{"formula": "Hf6InN", "sg": "R-3, No. 148", "xc": "the RPA on the bulk modulus (on r²SCAN's orbitals)", "bulk modulus by the RPA [GPa]": 133.5}
{"formula": "TaCu3", "sg": "Fm-3m, No. 225", "xc": "the RPA on the bulk modulus (on r²SCAN's orbitals)", "bulk modulus by the RPA [GPa]": 176}